PBE gives NiPt2Te3 (C2/m) a unit cell volume of 557.9 Å³, a number of atoms in the cell of 24 and a volume per atom of 23.25 Å³.
r2SCAN gives Sc2BeCO2 (P63mc) a unit cell volume of 127.0 Å³ and a number of formula units Z of 2.
HSE06 gives Pb4Ge3Sn (Cm) a unit cell volume of 497.2 Å³, a number of formula units Z of 2 and a volume per atom of 31.07 Å³.
r2SCAN gives Al3Ir2La2 (C2/m) a unit cell volume (Z = 2) of 293.4 Å³.
BEEF-vdW predicts that In3Sc6CdMg2 (C2/m) has a unit cell volume (24 atoms) of 545.8 Å³ and a volume per atom of 22.74 Å³.
PBE gives Al3BeB5 (P-62m) a unit cell volume of 80.55 Å³ and a number of formula units Z of 1.
r2SCAN gives RhCrTi2 (P4/mmm) a unit cell volume of 57.44 Å³ and a number of formula units Z of 1.
r2SCAN+rVV10 predicts that ordered Sb2Se1.5S1.5 (Pmc21) has a unit cell volume of 518.2 Å³, a number of atoms in the cell of 20 and a volume per atom of 25.91 Å³.
r2SCAN predicts that Au4Ag11Li (I4/mmm) has a unit cell volume of 548.5 Å³ and a number of formula units Z of 2.
PBEsol gives BaRh2P2 (I4/mmm) a unit cell volume of 191.5 Å³ and a number of atoms in the cell of 10.
PBEsol predicts that IrMnHf2 (I4/mmm) has a unit cell volume (Z = 2) of 128.8 Å³.
PBEsol gives RuVNb (I4mm) a unit cell volume (Z = 2) of 87.64 Å³.
r2SCAN gives Bi2ReZr3Hf3 (P-62m) a unit cell volume of 202.2 Å³ and a number of formula units Z of 1.
r2SCAN gives Ti3AlH (Pm-3m) a unit cell volume (Z = 1) of 67.15 Å³ and a volume per atom of 13.43 Å³.
r2SCAN predicts that RhFeTi2Sb2 (R3m) has a unit cell volume (hexagonal axes, Z = 3) of 331.6 Å³.
rev-vdW-DF2 gives Eu3In2P4 (Pnnm) a unit cell volume (Z = 2) of 440.5 Å³.